Simulation summary

compound & symmetry & theory & remark & result \\
\hline
Mg4Ir7Si6 & Im-3m & r2SCAN & - & DOS at the Fermi level (SOC included) 0.43 per eV per atom; atomization energy per atom with SOC 5.33 eV/atom \\
amorphous aluminum boron silicon oxynitride (Al$_{0.57}$B$_{0.29}$Si$_{0.14}$O$_{0.852}$N$_{0.479}$) & - & r2SCAN with HSE06's shift & a learned potential made the glass & calculated E$_g$ (Tauc) 5.202 eV; n (λ = 633 nm) 1.753 \\
Rb$_2$Li$_2$SiO$_4$ & C2/m & r2SCAN & - & average nearest-neighbor distance at the 6-coordinate Si site 1.910 Å \\
Sr-La-Cu compound Sr$_2$LaCu$_6$ & P6/mmm & r2SCAN & - & mean atoms-in-molecules (AIM) charge on Sr 1.33 e; mean atoms-in-molecules (AIM) charge on La 1.47 e; mean atoms-in-molecules (AIM) charge on Cu -0.69 e \\